DFT results

We ran r²SCAN with HSE06 band edges on an Y(Ca) center in CaF2 (space group Pnma) (in the growth that favours it most) and found that its formation energy with Fermi level at valence band top (charge +1) is -7.42 eV, its formation energy with Fermi level at valence band top (charge 0) is 1.76 eV, its formation energy with Fermi level at valence band top (charge -1) is 11.19 eV, its formation energy with Fermi level at valence band top (charge -2) is 21.02 eV and its formation energy with Fermi level at valence band top (charge -3) is 31.16 eV.

When TaKFr2Te4 (space group I-42m) is calculated with r²SCAN+rVV10, the volume is 45.2 Å³ per atom.

When A15 Mo3Pt (space group Pm-3n) is calculated with PBEsol with spin–orbit coupling, the superconducting gap is 1.5 meV, the gap spread is 58 %, the London penetration depth is 61 nm, the coherence length is 24 nm, the Sommerfeld coefficient with phonon enhancement is 19 mJ/(K² mol of formula units) and the states of both spins at Fermi level is 1.01 per eV per atom.

We ran r²SCAN+rVV10 on Mn2CN2S2(001) surface (space group C2/m) and found that its surface energy is 0.15 J/m².

When SnFeNa2O4 (space group P2/m) is calculated with r²SCAN+U, the volume is 11.6 Å³ per atom.

When Ti4C2GeCd (space group P-6m2) is calculated with LDA, the density of states within about 0.2 eV of the Fermi level is 0.465 states/eV per atom.

When F on Se's site in TlLaGeSe4 (space group Pbca) (site 8c at 0.03 0.69 0.0, in the growth that favours it most) is calculated with r²SCAN+rVV10 with HSE06 band edges, the formation energy with Fermi level in mid gap is 1.42 eV.

We ran HSE06 on PtCa2O4 (space group Pbca) and found that its computed band gap is 2.41 eV.

When RbCsSiTeSe2 (space group C2/m) is calculated with r²SCAN+rVV10, the formation energy is -1.05 eV per atom.

We ran r²SCAN+rVV10 on Ni (001)/molybdite-type MoO3 (100) and found that its spacing is 1.46 Å.

When Tl2Ag2SnTe4 (space group Fmm2) is calculated with r²SCAN+rVV10 shifted to the HSE06 gap, the refractive index at 589 nm (along a) is 3.83, the refractive index at 589 nm (along b) is 3.70 and the refractive index at 589 nm (along c) is 4.83.

When NiCo5Fe6(10-10) surface (space group P-3m1) (6.9 Å film) is calculated with PBEsol, the surface energy is 2.80 J/m².

When Sn5Bi2S8 (space group P-3m1) is calculated with r²SCAN+rVV10, the nearest neighbours (Bi–S) is 2.73 Å and the nearest neighbours (Sn–S) is 2.87 Å.

We ran r²SCAN with HSE06 band edges on a V(Sr) center in ordered Sr0.75Ca0.25HfO3 (space group Pm) (site 1b at 0.5 0.5 0.44, in the growth that favours it most) and found that its formation energy with Fermi level in mid gap is 0.17 eV.

When AlInN2 (space group P-4m2) (+3% uniaxial strain along [100], other dimensions held) is calculated with SOGGA11, the lowest optical phonon at the zone centre (negative if imaginary) is 197.2 cm⁻¹.

We ran r²SCAN+rVV10 on a film of fcc Rh (110) on rhombohedral ZnSnF6 (01-12) and found that its shortest distance across is 2.15 Å and its interface dipole is -1.30 eV.

We ran r²SCAN on Mo2Fe3Si (space group P63/mmc) and found that its interband ε2 (0.5 eV) is 81, its interband ε2 (0.75 eV) is 55, its interband ε2 (1 eV) is 42, its interband ε2 (1.25 eV) is 40, its interband ε2 (1.5 eV) is 35 and its interband ε2 (2 eV) is 30.

When AuCo4Nb (space group F-43m) is calculated with r²SCAN, the absorption of a small sphere in water (400 to 700 nm) is 12 μm²/μm³ and the absorption of a small sphere in water (700 to 1350 nm) is 3.7 μm²/μm³.

When TaCoAl (space group Imma) is calculated with PBEsol, the lowest optical phonon at the zone centre (negative if imaginary) is 49.40 cm⁻¹.

When Zn5Rh4Ni (space group P4/mmm) is calculated with r²SCAN, the phonon-limited resistivity at 300 K is 5.8 μΩ cm.

When AuCu2GeS4 (space group I-42m) is calculated with r²SCAN, the plasma frequency is 2.53 eV, the rms Fermi velocity is 2.53 ×10⁵ m/s, the resistivity times mean free path is 21.7 ×10⁻¹⁶ Ω m², the lowest plasma frequency is 2.33 eV, the highest plasma frequency is 2.63 eV and the resistivity times mean free path along best axis is 19.7 ×10⁻¹⁶ Ω m².

When Ag2Zn2SiO5 (space group C2) is calculated with r²SCAN (remark: or more), the electrons' distance to the next band at their edge is 5.00 eV.

We ran r²SCAN on ScAg7Zn5 (space group Imm2) and found that its interband ε2 (0.5 eV) is 125, its interband ε2 (0.75 eV) is 82, its interband ε2 (1 eV) is 48, its interband ε2 (1.25 eV) is 29, its interband ε2 (1.5 eV) is 23 and its interband ε2 (2 eV) is 12.

When Sc2Te3 (space group P21/m) (at 300 K) is calculated with r²SCAN+rVV10, the median speed (heat carriers along the worst direction) is 1.2 km/s and the median lifetime (heat carriers along the worst direction) is 35 ps.